DFT results

formula & space group & case & method & remark & result & expt. \\
\hline
Pb2Bi2O4Te & I4/mmm & orbitals: Bi O Pb Te & the single-layer tool (HSE06, on r²SCAN+rVV10's structure) & - & HSE06 band gap of the free-standing monolayer 0.75 eV & - \\
Na$_2$AgYI$_6$ (sodium silver yttrium iodide) & R3 & - & r²SCAN+rVV10 & - & ΔE$_{hull}$ 31 meV atom⁻¹; cohesive energy (E$_{coh}$) 3.11 eV/atom; ρ 4.45 g/cm³; ΔH$_f$ (incl. SOC) -1.244 eV/atom & - \\
Fe$_8$GaGe$_2$ (iron gallium germanide) & Immm & - & r²SCAN + spin-orbit coupling & - & total spin magnetisation (μ₀M_spin) 1.66 T & - \\
Ag$_2$InTe$_3$ (silver indium telluride) & Cc & - & r²SCAN+rVV10 & - & mean atomic volume 32 Å³ per atom & - \\
intermetallic Ta$_6$W$_5$Mn & Immm & - & DFT-r2SCAN & - & formation energy -0.1 eV/atom & - \\
MgGa$_5$O$_8$ (magnesium gallium oxide) & F-43m & - & DFT-r2SCAN & - & Fermi-level DOS projected onto Ga 4s orbitals (per eV per Ga atom) 0.095; Fermi-level DOS projected onto Ga 4p orbitals (per eV per Ga atom) 0.040; Fermi-level DOS projected onto O 2p orbitals (per eV per O atom) 0.041 & - \\
Ba$_8$Bi$_4$O$_{17}$ (barium bismuth oxide) & P1 & - & DFT-r2SCAN & - & bulk modulus B 79 GPa & - \\
At$_3$FrK$_2$ & P-3m1 & - & r²SCAN shifted to the HSE06 gap + spin-orbit coupling & - & static refractive index n(0) 1.85; high-frequency dielectric constant ε$_∞$ 3.43; 589 nm refractive index 1.93; Δn(λ → ∞) 0.012; birefringence Δn at 589 nm 0.017; Abbe value 13 & - \\
Sn$_3$InO (tin indium oxide) & Pm-3m & +2% biaxial strain parallel to (001) & DFT-r2SCAN & - & lowest zone-center optical phonon frequency (negative if imaginary) -228.5 cm⁻¹ & - \\
Ag$_2$SiTe$_4$Zn & I-4 & p-type transport & HSE06 + spin-orbit coupling & - & S at carrier concentration 1e+18 cm⁻³ and T = 300 K 389 μV K⁻¹; S at carrier concentration 1e+19 cm⁻³ and T = 300 K 212 μV K⁻¹; S at carrier concentration 1e+20 cm⁻³ and T = 300 K 100 μV K⁻¹; S at carrier concentration 1e+21 cm⁻³ and T = 300 K 34 μV K⁻¹ & - \\
MnV2O4 & Fd-3m & - & DFT-r2SCAN & the magnetic order is undecided & μ_0M_s 0.46 T & saturation moment per atom 0.293 μB (spinel) \\
Li$_4$Hf$_3$S$_8$ (lithium hafnium sulfide) & R-3m & - & r²SCAN + spin-orbit coupling & - & valence-band spin splitting Δ$_v$ 0.00 meV; linear spin-splitting coefficient for holes 0.00 eV Å; SOC-induced conduction-band spin splitting 0.00 meV; linear spin-splitting coefficient of the conduction band 0.00 eV Å & - \\
Sb in place of Si at the interface of ZrSi2(010) on Si(001) & - & 1.69×10¹⁴ per cm² & DFT-r2SCAN & the contact is strongly strained; an idealized interface; this method failed its lab check & energy difference (Si site in the 3rd atomic plane of ZrSi$_2$ minus main interface site) 0.23 eV; energy for Si-site substitution in the ZrSi$_2$ interior with respect to the main interfacial site -0.42 eV & - \\
intermetallic YMgInGa & Pmmm & - & DFT-r2SCAN & - & mean Bader charge on yttrium atoms 1.39 e; mean Bader charge on magnesium atoms 1.36 e; mean Bader charge on indium atoms -1.35 e; mean Bader charge on gallium atoms -1.39 e & - \\
LiNbO$_2$ (lithium niobium oxide) & R3m & - & DFT-HSE06 & - & theoretical E$_{gap}$ 2.5 eV & - \\
ZrHf2S & Cmcm & - & DFT-PBEsol & - & electronic DOS in a window of about ±0.2 eV centered on the Fermi energy 0.524 states/eV per atom; G$_{VRH}$ 64.40 GPa; Hill-averaged Young's modulus 167.0 GPa; polycrystalline Poisson's ratio ν (Hill average) 0.297; polycrystalline longitudinal elastic wave velocity v$_l$ 4.537 km s⁻¹; polycrystalline shear wave velocity 2.439 km s⁻¹ & - \\